DFT results

Formula; Symmetry; Case; Method; Remark; Theoretical VBM–CBM gap [eV]
CdZn3S3Se; Pmm2; -; r2SCAN0; -; 3.6
NF3 (nitrogen(III) fluoride); P63mc, hexagonal; -; hybrid DFT (HSE06); -; 9.2
SnCuCe; P63/mmc, hexagonal; -; DFT (r2SCAN); -; 0.0
Ti4Te3SeH4I4; R3m, rhombohedral; constrained to the Hf4Te3SeH4I4 lattice; rVV10; -; 0.8
Al3Rh2FeZr2Hf; Amm2, orthorhombic; -; DFT (r2SCAN); -; 0.0
ErNdRb2Te4; P2/m, monoclinic; -; hybrid DFT (HSE06); 4f levels left out; 1.9
BeLiSb; P63mc, hexagonal; -; hybrid DFT (HSE06); -; 1.3
Fe5WNb2B2; P4/mbm, tetragonal; -; DFT (r2SCAN); -; 0.0